A15 V<sub>3</sub>Ge (Pm-3n, cubic)
functional: PET-OMAD-S (machine-learned potential)
cell volume V (8 atoms): 104.0 Å³

TiVO<sub>3</sub> (R-3, rhombohedral)
functional: DFT-r2SCAN
cell volume (hexagonal axes, Z = 6): 308.4 Å³